First-principles data

Compound & Symmetry & Functional & Result \\
\hline
HfO₄Sn & C2/m, No. 12 & DFT-r2SCAN & volume of the unit cell 332.0 Å³; number of formula units Z 4 \\
FeI₄Rb & P1̄, No. 2 & r2SCAN+U+rVV10 & volume of the unit cell 508.7 Å³; number of atoms in the cell 12 \\
Au₃CaZn₃ & P6₃/m, No. 176 & DFT-r2SCAN & volume of the unit cell 255.7 Å³; number of atoms in the cell 14 \\
Br₄Cs₂InNa & P2/m, No. 10 & r2SCAN+rVV10 & volume of the unit cell 305.2 Å³; number of atoms in the cell 8; volume per atom 38.15 Å³ \\
AgCuGeHgS₃Te & P1, No. 1 & HSE12s & volume of the unit cell 189.8 Å³; number of atoms in the cell 8; volume per atom 23.72 Å³ \\
Al₂LaPtZn & I4mm, No. 107 & DFT-PBEsol & volume of the unit cell (10 atoms) 194.2 Å³ \\
InIrRhZr & F4̄3m, No. 216 & DFT-r2SCAN & volume of the unit cell (16 atoms) 273.6 Å³ \\
In₂MgO₄ & Cmcm, No. 63 & MACE-MPA-0 (machine-learned potential) & volume of the unit cell (Z = 4) 336.5 Å³; volume per atom 12.02 Å³ \\
Fe₂SSe & P6̄m2, No. 187 & r2SCAN+rVV10 & volume of the unit cell 52.44 Å³; number of formula units Z 1; volume per atom 13.11 Å³ \\
ordered CsHg₂.₅Cd₀.₅ & Amm2, No. 38 & r2SCAN+rVV10 & volume of the unit cell (16 atoms) 562.2 Å³; volume per atom 35.14 Å³ \\
MAX-phase AlCCr₂ & - & vdW-DF-cx & volume of the unit cell 87.20 Å³; number of formula units Z 2 \\
ScZrNi4Ga2 & Amm2 & DFT-HSE06 & volume of the unit cell (Z = 2) 229.8 Å³ \\
NbS₆Sn₂ & R3̄, No. 148 & HSE06+D3(BJ) & volume of the unit cell (hexagonal axes) 572.0 Å³; number of formula units Z 3; volume per atom 21.19 Å³ \\
Mg3Bi2 & Pn-3m & DFT (LDA) & volume of the unit cell (10 atoms) 307.8 Å³ \\
SiTe₃Tl & P3̄1m, No. 162 & rVV10 & volume of the unit cell 326.2 Å³; number of formula units Z 2 \\
BaLaSi₄ & P2/m, No. 10 & DFT-PBEsol & volume of the unit cell (6 atoms) 136.3 Å³; volume per atom 22.71 Å³ \\